First-principles data

| compound | space group | method | remark | result | measured |
|---|---|---|---|---|---|
| orthorhombic In8Zn3Ba3 | Immm | r2SCAN | - | energy above the convex hull 112 meV/atom; atomisation energy per atom 2.50 eV atom⁻¹; DOS at E_F 0.29 per eV per atom; γ_bare 9.7 mJ/(mol K²); mass density 6.56 g cm⁻³ | - |
| rhombohedral AgBa6N | R-3 | r2SCAN | - | energy above the convex hull 61 meV/atom; atomisation energy per atom 2.72 eV atom⁻¹; DOS at E_F 0.78 per eV per atom; γ_bare 14.80 mJ/(mol K²); mass density 4.16 g cm⁻³ | - |
| orthorhombic Ga2AuCa3 | Cmmm | r2SCAN | - | energy above the convex hull 51 meV/atom; atomisation energy per atom 3.15 eV atom⁻¹; DOS at E_F 0.49 per eV per atom; γ_bare 6.90 mJ/(mol K²); mass density 5.26 g cm⁻³; formation energy E_f calculated with spin–orbit coupling (SOC) -0.591 eV atom⁻¹ | - |
| hexagonal AuCuCa2As2 | P-6m2 | r2SCAN | - | energy above the convex hull 27 meV/atom; atomisation energy per atom 3.81 eV atom⁻¹; DOS at E_F 0.02 per eV per atom; γ_bare 0.30 mJ/(mol K²); mass density 6.39 g cm⁻³; formation energy E_f calculated with spin–orbit coupling (SOC) -0.949 eV atom⁻¹ | - |
| rhombohedral Pu3RhNa3S8 | R-3m | r2SCAN | - | energy above the convex hull 48 meV/atom; atomisation energy per atom 4.42 eV atom⁻¹; DOS at E_F 0.50 per eV per atom; γ_bare 17.7 mJ/(mol K²); mass density 5.43 g cm⁻³; formation energy E_f calculated with spin–orbit coupling (SOC) -1.613 eV atom⁻¹ | - |
| orthorhombic Ni6Mg6Sr | Immm | r2SCAN | - | energy above the convex hull 97 meV/atom; atomisation energy per atom 3.13 eV atom⁻¹; DOS at E_F 0.59 per eV per atom; γ_bare 18.1 mJ/(mol K²); mass density 4.74 g cm⁻³ | - |
| rhombohedral AuMnTe2 | R-3m | r²SCAN+rVV10 | - | energy above the convex hull 116 meV/atom; atomisation energy per atom 3.28 eV atom⁻¹; DOS at E_F 0.24 per eV per atom; γ_bare 2.28 mJ/(mol K²); mass density 7.43 g cm⁻³; formation energy E_f calculated with spin–orbit coupling (SOC) -0.190 eV atom⁻¹ | - |
| orthorhombic Co2Y3Si7 | Amm2 | r2SCAN | - | energy above the convex hull 44 meV/atom; atomisation energy per atom 5.17 eV atom⁻¹; DOS at E_F 0.46 per eV per atom; γ_bare 13.1 mJ/(mol K²); mass density 4.86 g cm⁻³ | - |
| Y2Pt6Sn | C2/m | r2SCAN | - | energy above the convex hull 53 meV/atom; atomisation energy per atom 6.02 eV atom⁻¹; DOS at E_F 0.40 per eV per atom; γ_bare 8.46 mJ/(mol K²); mass density 14.3 g cm⁻³; formation energy E_f calculated with spin–orbit coupling (SOC) -0.923 eV atom⁻¹ | - |
| monoclinic AgY5 | C2/m | r2SCAN | - | energy above the convex hull 61 meV/atom; atomisation energy per atom 3.96 eV atom⁻¹; DOS at E_F 0.94 per eV per atom; γ_bare 13.26 mJ/(mol K²); mass density 5.03 g cm⁻³ | - |
| Ca4GeSb | P4/mmm | r2SCAN | - | energy above the convex hull 28 meV/atom; atomisation energy per atom 3.33 eV atom⁻¹; DOS at E_F 0.45 per eV per atom; γ_bare 6.30 mJ/(mol K²); mass density 3.06 g cm⁻³; formation energy E_f calculated with spin–orbit coupling (SOC) -0.865 eV atom⁻¹ | - |
| hexagonal Sn2ZnSc6 | P-62m | r2SCAN | - | energy above the convex hull 25 meV/atom; atomisation energy per atom 4.09 eV atom⁻¹; DOS at E_F 0.55 per eV per atom; γ_bare 11.61 mJ/(mol K²); mass density 4.60 g cm⁻³; formation energy E_f calculated with spin–orbit coupling (SOC) -0.522 eV atom⁻¹ | - |
| cubic AuRhTi6 | Pm-3 | r2SCAN | - | energy above the convex hull 35 meV/atom; atomisation energy per atom 5.03 eV atom⁻¹; DOS at E_F 0.81 per eV per atom; γ_bare 15.36 mJ/(mol K²); mass density 7.54 g cm⁻³; formation energy E_f calculated with spin–orbit coupling (SOC) -0.427 eV atom⁻¹ | - |
| hexagonal AuV2C | P6_3/mmc | r2SCAN | - | energy above the convex hull 8 meV/atom; atomisation energy per atom 5.54 eV atom⁻¹; DOS at E_F 0.51 per eV per atom; γ_bare 4.84 mJ/(mol K²); mass density 10.44 g cm⁻³; formation energy E_f calculated with spin–orbit coupling (SOC) -0.459 eV atom⁻¹ | - |
| La4Pt3Sn | Pmm2 | r2SCAN | - | energy above the convex hull 49 meV/atom; atomisation energy per atom 5.64 eV atom⁻¹; DOS at E_F 0.60 per eV per atom; γ_bare 11.36 mJ/(mol K²); mass density 9.67 g cm⁻³; formation energy E_f calculated with spin–orbit coupling (SOC) -1.113 eV atom⁻¹ | - |
| monoclinic SnCuAgTe3 | P2_1/m | r²SCAN+rVV10 | - | energy above the convex hull 84 meV/atom; atomisation energy per atom 3.13 eV atom⁻¹; DOS at E_F 0.46 per eV per atom; γ_bare 6.54 mJ/(mol K²); mass density 7.15 g cm⁻³; formation energy E_f calculated with spin–orbit coupling (SOC) -0.078 eV atom⁻¹ | - |
| hollandite Ru6BaO12 | P4/n | r2SCAN | - | energy above the convex hull 13 meV/atom; atomisation energy per atom 5.26 eV atom⁻¹; DOS at E_F 0.30 per eV per atom; γ_bare 13.3 mJ/(mol K²); mass density 6.73 g cm⁻³ | - |
| orthorhombic PdW3B3 | Cmcm | r2SCAN | - | energy above the convex hull 95 meV/atom; atomisation energy per atom 6.90 eV atom⁻¹; DOS at E_F 0.28 per eV per atom; γ_bare 4.62 mJ/(mol K²); mass density 14.83 g cm⁻³; formation energy E_f calculated with spin–orbit coupling (SOC) -0.231 eV atom⁻¹ | - |
| monoclinic La6Ge2BiTe3 | C2/m | r²SCAN+rVV10 | - | energy above the convex hull 3 meV/atom; atomisation energy per atom 5.17 eV atom⁻¹; DOS at E_F 0.24 per eV per atom; γ_bare 6.7 mJ/(mol K²); mass density 6.50 g cm⁻³; formation energy E_f calculated with spin–orbit coupling (SOC) -1.538 eV atom⁻¹ | - |
| tetragonal ordered Ti2In0.5Ga2.5 | P4/m | r2SCAN | - | energy above the convex hull 25 meV/atom; atomisation energy per atom 3.98 eV atom⁻¹; DOS at E_F 0.54 per eV per atom; γ_bare 6.40 mJ/(mol K²); mass density 6.72 g cm⁻³ | - |
| monoclinic Hf3Sc2YN6 | C2/m | r2SCAN | - | energy above the convex hull 20 meV/atom; atomisation energy per atom 7.05 eV atom⁻¹; DOS at E_F 0.22 per eV per atom; γ_bare 6.2 mJ/(mol K²); mass density 9.23 g cm⁻³; formation energy E_f calculated with spin–orbit coupling (SOC) -2.044 eV atom⁻¹ | - |
| tetragonal Pt6CoHf | P4/mmm | r2SCAN | - | energy above the convex hull 9 meV/atom; atomisation energy per atom 6.28 eV atom⁻¹; DOS at E_F 0.74 per eV per atom; γ_bare 14.00 mJ/(mol K²); mass density 19.04 g cm⁻³; formation energy E_f calculated with spin–orbit coupling (SOC) -0.611 eV atom⁻¹ | - |
| rhombohedral Sn2Rh7Sr3 | R-3m | r2SCAN | - | energy above the convex hull 28 meV/atom; atomisation energy per atom 4.58 eV atom⁻¹; DOS at E_F 0.82 per eV per atom; γ_bare 23.3 mJ/(mol K²); mass density 8.63 g cm⁻³; formation energy E_f calculated with spin–orbit coupling (SOC) -0.416 eV atom⁻¹ | - |
| tetragonal YLa3 | I4/mmm | r2SCAN | - | energy above the convex hull 34 meV/atom; atomisation energy per atom 3.94 eV atom⁻¹; DOS at E_F 1.63 per eV per atom; γ_bare 15.40 mJ/(mol K²); mass density 5.79 g cm⁻³ | - |
| NbW2MoB4 | Amm2 | r2SCAN | - | energy above the convex hull 6 meV/atom; atomisation energy per atom 7.14 eV atom⁻¹; DOS at E_F 0.34 per eV per atom; γ_bare 6.32 mJ/(mol K²); mass density 11.78 g cm⁻³; formation energy E_f calculated with spin–orbit coupling (SOC) -0.527 eV atom⁻¹ | - |
| orthorhombic SnIn3Nb12 | Pmmm | r2SCAN | - | energy above the convex hull 27 meV/atom; atomisation energy per atom 5.57 eV atom⁻¹; DOS at E_F 1.49 per eV per atom; γ_bare 56.3 mJ/(mol K²); mass density 8.77 g cm⁻³; formation energy E_f calculated with spin–orbit coupling (SOC) -0.096 eV atom⁻¹ | - |
| rhombohedral Al2Co15Ce2 | R-3m | r2SCAN | - | energy above the convex hull 44 meV/atom; atomisation energy per atom 4.64 eV atom⁻¹; DOS at E_F 0.74 per eV per atom; γ_bare 33.4 mJ/(mol K²); mass density 8.19 g cm⁻³ | - |
| rhombohedral Zn15Mn2La2 | R-3m | r2SCAN | - | energy above the convex hull 10 meV/atom; atomisation energy per atom 2.19 eV atom⁻¹; DOS at E_F 0.27 per eV per atom; γ_bare 12.2 mJ/(mol K²); mass density 7.28 g cm⁻³ | - |
| AuCu3-type Tl3Tb | - | r2SCAN | 4f levels left out | energy above the convex hull 0.0 meV/atom; DOS at E_F 0.47 per eV per atom; γ_bare 4.40 mJ/(mol K²); mass density 12.14 g cm⁻³; formation energy E_f calculated with spin–orbit coupling (SOC) -0.349 eV atom⁻¹ | formation enthalpy -34.08 kcal/mol, or -0.3695 eV/atom (AuCu3 type, 298 K, DTA) |
| monoclinic Ga4Mn3 | C2/m | r2SCAN | - | energy above the convex hull 65 meV/atom; atomisation energy per atom 3.15 eV atom⁻¹; DOS at E_F 0.41 per eV per atom; γ_bare 6.86 mJ/(mol K²); mass density 6.78 g cm⁻³ | - |
| triclinic PdGe12Si16P3 | P1 | r2SCAN | - | energy above the convex hull 82 meV/atom; atomisation energy per atom 4.22 eV atom⁻¹; DOS at E_F 0.12 per eV per atom; γ_bare 9.3 mJ/(mol K²); mass density 3.79 g cm⁻³ | - |
| orthorhombic Ir6Sc3Si5 | Pmmn | r2SCAN | - | energy above the convex hull 35 meV/atom; atomisation energy per atom 6.64 eV atom⁻¹; DOS at E_F 0.36 per eV per atom; γ_bare 12.0 mJ/(mol K²); mass density 11.23 g cm⁻³; formation energy E_f calculated with spin–orbit coupling (SOC) -1.040 eV atom⁻¹ | - |